DFT results

Ca₂N contact to single-layer MoSSe (Se side down) by r2SCAN+rVV10 → unrelaxed work of separation 1.18 J/m², spacing 2.71 Å, work function of the contact 3.56 eV, change of vacuum level on adding the sheet 1.26 eV
C₁₀H₂₂N₄O₈ [P1] by r2SCAN+rVV10 → mean Bader basin volume (C) 7.0 Å³, mean Bader basin volume (H) 3.8 Å³, mean Bader basin volume (O) 16.9 Å³, mean Bader basin volume (N) 15.2 Å³
Co₆LaSn₆ [P6/mmm] by r2SCAN → shear modulus 61.9 GPa, Young's modulus 156 GPa, Poisson ratio 0.26, density 8.86 g/cm³, hydrostatic bulk modulus 108 GPa, universal anisotropy index 0.34
I4/m Ti4O5(101) on C2/m As2Te3(100) by r2SCAN+rVV10 → shortest distance across 2.46 Å, interface dipole -1.22 eV
C₂Mn₄PSe [P-6m2] by r2SCAN → elastic constant C13 75.96 GPa, elastic constant C33 236.4 GPa, elastic constant C44 75.14 GPa, largest spin moment on one atom 2.919 μB, Poisson's ratio (Hill average) 0.241, longitudinal speed of sound in a polycrystal 5.870 km/s
rubidium indium selenide [C2/c] by HSE06 → calculated least direct gap 2.60 eV, calculated band gap with spin-orbit coupling 2.47 eV, calculated least direct gap with spin-orbit coupling 2.47 eV
IrPtScSn [F-43m] by r2SCAN → mean Bader charge (Sc) 1.65 e, mean Bader charge (Ir) -1.29 e, mean Bader charge (Pt) -1.13 e, mean Bader charge (Sn) 0.77 e
CsCrOsO6 [P312] by r2SCAN → distance to the next valence band of its spin 0.00 eV
Te₄Zr₅ [I4/m] by r2SCAN → phonon-limited resistivity at 300 K 83.0 μΩ cm
Ga₅Zn₇ [C2/m] by r2SCAN → elastic constant (C11) 162 GPa, elastic constant (C12) 48.3 GPa, elastic constant (C13) 60.6 GPa, elastic constant (C22) 91.2 GPa, elastic constant (C23) 59.5 GPa, elastic constant (C33) 75.8 GPa
MoO₆SiV₂ [P1], at 300 K by r2SCAN+U → lattice thermal conductivity (a) 12 W/(m K), lattice thermal conductivity (b) 12 W/(m K), lattice thermal conductivity (c) 15 W/(m K)
Hg₃N₄W [I-42m] by PBEsol → volume 15.7 Å³/atom
PbS₅Sr₄(110) slab [I4/m], 6.7 Å film by HSE06 → surface energy 0.68 J/m2
BCaMgNi₃ [P6/mmm] by r2SCAN → field gradient Vzz (Mg) -2.29 ×10²¹ V/m², field gradient's asymmetry (Mg) 0.00, quadrupole coupling size (Mg) 11.0 MHz, highest NQR line (Mg) 3.30 MHz, field gradient Vzz (Ni) 1.28 ×10²¹ V/m², field gradient's asymmetry (Ni) 0.26
Cu₃₁S₁₆ [P1] by r2SCAN → net moment 0.00 μB/atom
Br₅Tl₂V [Cmcm] by HSE06 → sizes of the largest moments within atomic spheres (V) 1.84 μB